First-principles data

| compound | symmetry | functional | result |
|---|---|---|---|
| YScAl2N4 | P4/mmm | HSE06 | cell volume (Z = 1) 87.87 Å³; volume per atom 10.98 Å³ |
| TbCo4B | P6/mmm | r2SCAN | cell volume V 147.5 Å³; number of atoms in the cell 12 |
| Sm9Co5Si8 | Immm | PBE | volume of the conventional unit cell (Z = 2) 871.6 Å³ |
| SnGe2SeTe2 | P3m1 | r2SCAN+rVV10 | unit cell volume (6 atoms) 164.5 Å³; volume per atom 27.42 Å³ |
| chalcopyrite AgGaS2 | - | PBEsol+SOC | unit-cell volume (16 atoms) 335.1 Å³ |
| Pb8Tb18ZnI18 | P-3m1 | r2SCAN+rVV10 | conventional cell volume 1581 Å³; number of atoms in the cell 45 |
| Li3MoO4(OH) | Cc | r2SCAN+rVV10 | volume of the conventional unit cell 355.6 Å³; number of formula units Z 4 |
| ScGa2AlO6 | C2/c | MACE-MPA-0 (machine-learned potential) | unit cell volume 443.4 Å³; number of atoms in the cell 40; volume per atom 11.08 Å³ |
| Nb5Se4 | I4/m | r2SCAN | cell volume (Z = 2) 341.1 Å³ |
| BaHfSe3 | Pnma | r2SCAN+rVV10 | cell volume V (Z = 4) 552.4 Å³ |
| BeCu2GeS4 | I-42m | HSE06 | cell volume V (16 atoms) 277.1 Å³; volume per atom 17.32 Å³ |
| VCo | P21/m | PBEsol | conventional cell volume (4 atoms) 45.29 Å³; volume per atom 11.32 Å³ |
| BaLi2SnSe4 | P-421m | PET-OMat-S (machine-learned potential) | conventional cell volume 491.4 Å³; number of atoms in the cell 16; volume per atom 30.71 Å³ |
| Ru3Pb2Se2 | R-3m | PBEsol | volume of the conventional unit cell (hexagonal axes) 399.7 Å³; number of formula units Z 3; volume per atom 19.04 Å³ |
| ReAl6 | Cmcm | r2SCAN | unit cell volume (28 atoms) 448.6 Å³; volume per atom 16.02 Å³ |
| NiTiO3 | R3c | rigid-ion Morse (force field) | conventional cell volume (hexagonal axes) 304.8 Å³; number of atoms in the cell 30 |